DFT results

| Crystal | Space group | System | Functional | Remark | Result |
|---|---|---|---|---|---|
| tetragonal NbRb₂Cl₆ | #139 | - | r²SCAN+rVV10 | - | modulus of rigidity (G) 8.2 GPa; Young's modulus (Y) 21.5 GPa; transverse contraction ratio 0.31; mass per unit volume 3.20 g/cc; bulk modulus B 18.8 GPa; elastic anisotropy (universal index) 0.40 |
| orthorhombic In₂BaSe₄ | #70 | antisite Se on the In sublattice (Se_In), Wyck. 32h, x/a = 0.09, y/b = 0.3, z/c = 0.25 | hybrid DFT (HSE06) | further charges may be stable | ε(+2/+3) − Ev 0.27 eV; Ec − ε(+2/+3) 2.40 eV; ε(+1/+2) − Ev 0.43 eV; Ec − ε(+1/+2) 2.24 eV; ε(0/+1) − Ev 1.12 eV; Ec − ε(0/+1) 1.55 eV |
| tetragonal Hg₂Rb₃Cl₅F₂ | #139 | - | r²SCAN+rVV10 | - | volume per atom 28.0 Å³/atom |
| tetragonal Ir₅RuFe₄ | #123 | - | DFT (r2SCAN) | - | magnetic moment per atom 0.00 μ_B/atom |
| La2MgIrO6 | R-3 | 193Ir Mössbauer spectrum | DFT (r2SCAN) | - | Ir isomer shift δ (vs. Ir metal) -0.93 mm/s |
| Ca2CrZrO6 | P21/c | - | r²SCAN+U | - | absolute difference between majority- and minority-spin VBM energies 0.81 eV; E_CBM(opposite spin) − E_CBM 1.38 eV |
| orthorhombic Mg₂BaO₃ | #71 | pressurized to 8 GPa | rMS-RPBEl | - | volume per atom 12.8 Å³/atom |
| monoclinic ZrCeSr₂O₆ | #14 | - | derived from HSE06, and from the study of self-trapping (r²SCAN, with the carrier's self-interaction removed), with any spin-orbit correction | - | theoretical band gap (including any spin-orbit correction) minus the self-trapped electron level depth 2.62 eV |
| triclinic PdTl₂As₄Se₈ | #2 | temperature: 300 | r²SCAN+rVV10 | - | c-axis lattice thermal conductivity at room temperature from the Boltzmann transport equation with r2SCAN 0.24 W/m·K |
| tetragonal Co₂USi₂ | #139 | - | DFT (r2SCAN) | - | magnitude of the U spin magnetic moment with spin-orbit coupling 1.90 Bohr magnetons; magnitude of the Co spin magnetic moment with spin-orbit coupling 1.03 Bohr magnetons; total spin moment (SOC included) 0.24 μB per formula unit |
| rhombohedral GaZn₂Au₄Mg | #166 | - | DFT (r2SCAN) | metallic, and in good metals electrons carry most of the heat | B/G ratio 7.44; longitudinal sound velocity vL 3.23 km/s; transverse speed of sound 1.09 km/s; Debye sound velocity vD 1.24 km/s; Debye characteristic temperature 146 K; minimum lattice thermal conductivity κ_min 0.47 W/m·K |
| WZ indium arsenide | - | - | r²SCAN+rVV10 shifted to the HSE06 gap | - | theoretical absorption onset relative to the band gap 0.11 eV; direct absorption onset at α = 10 μm⁻¹ 2.36 eV; direct absorption coefficient at 589 nm 7.6 per μm; ideal solar cell efficiency for a 0.5 μm thick absorber with direct absorption only 12.3 % |
| SiSe2 | P-3m1 | +2.25% biaxial strain in the (0001) plane | r²SCAN+rVV10 | - | electron effective mass 0.32 mₑ |
| orthorhombic CuAsTe | #62 | - | r²SCAN+rVV10, from the Fermi surface | - | mean plasma frequency 1.81 eV |
| triclinic RhAgF₆ | #2 | - | DFT (r2SCAN) | - | incompressibility 29 GPa |
| rhombohedral RuNaF₆ | #148 | +1% (0001) biaxial strain, out-of-plane dimension fixed | PET-OMat-S (machine-learned potential) | doubtful: it relaxed to a cell whose proportions differ from the given one's by over 8%; without LO-TO splitting | highest phonon wavenumber at q = 0 (without LO–TO splitting) 633 cm⁻¹ |